First-principles data

Na5PbO4 (Pmmn); DFT-r2SCAN; energy above the ground-state hull 71 meV per atom; cohesion energy 3.31 eV atom⁻¹; crystal density 3.98 g/cm^3; DFT+SOC formation energy -1.336 eV atom⁻¹
rhombohedral TlInAt2 (R-3m); r²SCAN+rVV10; energy above the ground-state hull 35 meV per atom; crystal density 7.10 g/cm^3; DFT+SOC formation energy -0.337 eV atom⁻¹
triclinic Ti3TeO8 (P1); DFT-r2SCAN; energy above the ground-state hull 137 meV per atom; cohesion energy 5.88 eV atom⁻¹; crystal density 3.04 g/cm^3; DFT+SOC formation energy -2.624 eV atom⁻¹
triclinic C10H14B2Cl4MnN2O4 (P-1); r²SCAN+rVV10; energy above the ground-state hull 183 meV per atom; cohesion energy 4.77 eV atom⁻¹; crystal density 1.88 g/cm^3
Fr3Ca2I2Cl5 (I4/mmm); r²SCAN+rVV10; energy above the ground-state hull 0.0 meV per atom; crystal density 4.44 g/cm^3; DFT+SOC formation energy -2.402 eV atom⁻¹
K2MgPu3O12 (P-1); r²SCAN+U; energy above the ground-state hull 111 meV per atom; crystal density 5.53 g/cm^3
triclinic C15H11MnN12 (P-1); r²SCAN+rVV10; energy above the ground-state hull 303 meV per atom; cohesion energy 5.08 eV atom⁻¹; crystal density 1.68 g/cm^3
orthorhombic Bi2Ga4O9 (Pbam); DFT-r2SCAN; energy above the ground-state hull 0.0 meV per atom; cohesion energy 4.61 eV atom⁻¹; crystal density 7.14 g/cm^3; DFT+SOC formation energy -1.783 eV atom⁻¹